First-principles data

r2SCAN gives VSn2 [P6222] a plasma frequency of 1.57 eV, a rms Fermi velocity of 1.63 ×10⁵ m/s, a resistivity times mean free path of 36.0 ×10⁻¹⁶ Ω m², a lowest plasma frequency of 1.48 eV, a highest plasma frequency of 1.62 eV and a resistivity times mean free path along best axis of 33.9 ×10⁻¹⁶ Ω m².
r2SCAN gives AuPdGdSi2 [I-4m2] a plasma frequency of 4.81 eV, a rms Fermi velocity of 7.08 ×10⁵ m/s, a resistivity times mean free path of 15.9 ×10⁻¹⁶ Ω m², a lowest plasma frequency of 4.25 eV, a highest plasma frequency of 5.76 eV and a resistivity times mean free path along best axis of 11.5 ×10⁻¹⁶ Ω m².
r2SCAN gives Pd6Ba2SiP [R-3m] a plasma frequency of 2.99 eV, a rms Fermi velocity of 4.11 ×10⁵ m/s, a resistivity times mean free path of 25.0 ×10⁻¹⁶ Ω m², a lowest plasma frequency of 2.39 eV, a highest plasma frequency of 3.25 eV and a resistivity times mean free path along best axis of 22.2 ×10⁻¹⁶ Ω m².
r2SCAN predicts that BaCa2Si6 [Immm] has a plasma frequency of 2.40 eV, a rms Fermi velocity of 5.91 ×10⁵ m/s, a resistivity times mean free path of 52.0 ×10⁻¹⁶ Ω m², a lowest plasma frequency of 2.10 eV, a highest plasma frequency of 2.79 eV and a resistivity times mean free path along best axis of 41.3 ×10⁻¹⁶ Ω m².
r2SCAN predicts that Ni6Fe2Cr [Fmmm] has a plasma frequency of 4.25 eV, a rms Fermi velocity of 3.18 ×10⁵ m/s, a resistivity times mean free path of 11.5 ×10⁻¹⁶ Ω m², a lowest plasma frequency of 4.01 eV, a highest plasma frequency of 4.59 eV and a resistivity times mean free path along best axis of 9.40 ×10⁻¹⁶ Ω m².
r2SCAN+rVV10 gives RuAuTe4 [P2/m] a plasma frequency of 2.16 eV, a rms Fermi velocity of 3.52 ×10⁵ m/s, a resistivity times mean free path of 39.3 ×10⁻¹⁶ Ω m², a lowest plasma frequency of 1.15 eV, a highest plasma frequency of 3.17 eV and a resistivity times mean free path along best axis of 19.1 ×10⁻¹⁶ Ω m².
r2SCAN+rVV10 predicts that Ag3AsSe4 [P-43m] has a plasma frequency of 1.65 eV, a rms Fermi velocity of 2.82 ×10⁵ m/s and a resistivity times mean free path of 62.3 ×10⁻¹⁶ Ω m².
r2SCAN predicts that YNi2Al3 [P6/mmm] has a plasma frequency of 4.69 eV, a rms Fermi velocity of 5.27 ×10⁵ m/s, a resistivity times mean free path of 12.8 ×10⁻¹⁶ Ω m², a lowest plasma frequency of 4.39 eV, a highest plasma frequency of 5.24 eV and a resistivity times mean free path along best axis of 11.9 ×10⁻¹⁶ Ω m².
r2SCAN predicts that GaCoFe3 [Cm] has a plasma frequency of 5.30 eV, a rms Fermi velocity of 5.43 ×10⁵ m/s, a resistivity times mean free path of 12.4 ×10⁻¹⁶ Ω m², a lowest plasma frequency of 4.97 eV, a highest plasma frequency of 5.65 eV and a resistivity times mean free path along best axis of 11.0 ×10⁻¹⁶ Ω m².
r2SCAN+rVV10 gives La6BiSb2Se3 [C2/m] a plasma frequency of 3.39 eV, a rms Fermi velocity of 5.63 ×10⁵ m/s, a resistivity times mean free path of 24.9 ×10⁻¹⁶ Ω m², a lowest plasma frequency of 3.22 eV, a highest plasma frequency of 3.68 eV and a resistivity times mean free path along best axis of 21.3 ×10⁻¹⁶ Ω m².
r2SCAN gives ScRhBi [F-43m] a plasma frequency of 4.43 eV, a rms Fermi velocity of 4.38 ×10⁵ m/s and a resistivity times mean free path of 11.7 ×10⁻¹⁶ Ω m².
r2SCAN predicts that Sc4HfAg3 [P4/mmm] has a plasma frequency of 3.74 eV, a rms Fermi velocity of 3.56 ×10⁵ m/s, a resistivity times mean free path of 13.7 ×10⁻¹⁶ Ω m², a lowest plasma frequency of 2.29 eV, a highest plasma frequency of 4.28 eV and a resistivity times mean free path along best axis of 10.9 ×10⁻¹⁶ Ω m².
r2SCAN predicts that MnFe8 [I4/mmm] has a plasma frequency of 4.11 eV, a rms Fermi velocity of 3.29 ×10⁵ m/s, a resistivity times mean free path of 12.4 ×10⁻¹⁶ Ω m², a lowest plasma frequency of 3.87 eV, a highest plasma frequency of 4.57 eV and a resistivity times mean free path along best axis of 9.23 ×10⁻¹⁶ Ω m².
r2SCAN+U+rVV10 gives Cu2K3Br7 [I4/mmm] a plasma frequency of 2.33 eV, a rms Fermi velocity of 5.27 ×10⁵ m/s, a resistivity times mean free path of 48.4 ×10⁻¹⁶ Ω m², a lowest plasma frequency of 0.37 eV, a highest plasma frequency of 2.84 eV and a resistivity times mean free path along best axis of 32.6 ×10⁻¹⁶ Ω m².
r2SCAN+rVV10 predicts that USbTe [P4/nmm] has a plasma frequency of 3.68 eV, a rms Fermi velocity of 4.93 ×10⁵ m/s, a resistivity times mean free path of 30.1 ×10⁻¹⁶ Ω m², a lowest plasma frequency of 0.55 eV, a highest plasma frequency of 4.49 eV and a resistivity times mean free path along best axis of 20.9 ×10⁻¹⁶ Ω m².
r2SCAN predicts that Ni6CoTa2 [C2/m] has a plasma frequency of 2.53 eV, a rms Fermi velocity of 1.99 ×10⁵ m/s, a resistivity times mean free path of 17.4 ×10⁻¹⁶ Ω m², a lowest plasma frequency of 1.82 eV, a highest plasma frequency of 2.98 eV and a resistivity times mean free path along best axis of 13.9 ×10⁻¹⁶ Ω m².